DFT results

Formula & Space group & Method & Result \\
\hline
ZnAl2Se4 & Fd-3m & DFT-PBEsol & unit cell volume 1177 Å³; number of formula units Z 8 \\
LaZnAl & Imm2 & DFT-r2SCAN & unit-cell volume (12 atoms) 276.1 Å³; volume per atom 23.00 Å³ \\
ScInBiO2 & I4mm & DFT-r2SCAN & unit cell volume (10 atoms) 183.1 Å³ \\
diamond (C) & - & DFT-PBEsol & cell volume V 44.88 Å³; number of atoms in the cell 8 \\